DFT results

compound	symmetry	theory	result
Mg₂Au₆Al	P4₂/mnm, No. 136	r²SCAN	E_hull 0.0 meV per atom; cohesive energy 3.50 eV atom⁻¹; electronic DOS g(E_F) 0.20 per eV per atom; γ_band 4.32 mJ/(mol K²); ρ_calc 13.67 g/cm^3; formation energy with SOC -0.451 eV atom⁻¹
tetragonal strontium chromite (SrCrO3)	P4/mmm, No. 123	r2SCAN+U	E_hull 46 meV per atom; electronic DOS g(E_F) 0.57 per eV per atom; γ_band 6.70 mJ/(mol K²); ρ_calc 5.60 g/cm^3